DFT results

[r2SCAN+rVV10] TiN(100) covered by NbAs(001): contact potential difference Φ(NbAs) − Φ(TiN) = 1.45 eV
[r2SCAN-L] anti-CdI2-type Ta2C, cadmium substituting for tantalum, 1 in 18 (remark: doubtful: it includes the strain energy of another functional's geometry): substitution energy E_sub = 3.67 eV
[r2SCAN+rVV10] As1 Sb3 Th3 (11-20) surface in R3c, rhombohedral: γ_surf = 1.21 J/m^2
[DFT (r2SCAN)] WRhPt in Imm2: rigidity modulus = 153 GPa, elastic modulus = 394 GPa, lateral contraction ratio ν = 0.29, mass density = 18.1 g/cm^3, modulus of hydrostatic compression = 312 GPa, elastic anisotropy index Aᵁ = 0.71